Simulation summary

rock-salt ZnO (Fm-3m), at 3 GPa
functional: PBEsol
electron band mass: 0.19 mₑ
experiment: ZnO (P63mc) at ambient pressure: electron mass 0.28 m_e (density-of-states)

Y$_{2}$TeI$_{4}$ (C2/m)
functional: r²SCAN
density: 5.06 g/cm3
energy relative to competing phases: 95 meV/atom
cohesive energy of the solid: 3.78 eV per atom

zinc indium tin nitride ZnIn$_{2}$SnN$_{4}$ (I$\bar{4}$)
functional: r²SCAN
magnetization M: 0.00 μB/atom

Ce1 Co2 Zn1 (Fm-3m, no. 225)
functional: PBE
density: 8.73 g/cm3
energy relative to competing phases: 149 meV/atom
cohesive energy of the solid: 3.96 eV per atom
N(E$_{F}$): 0.88 per eV per atom